compound & space group & functional & adsorption energy of oxygen from HSE06 with the D4 dispersion correction [eV] & adsorption energy of sulfur from HSE06 with the D4 dispersion correction [eV] & HSE06-D4 adsorption energy of O relative to that of S [eV] \\
\hline
(011)-oriented Ba1 Ga2 Se2 Te2 surface & Cccm, #66 & the study of adsorption in HSE06+D4 (starting from r2SCAN+rVV10's structures) & 1.15 & -0.24 & 1.394 \\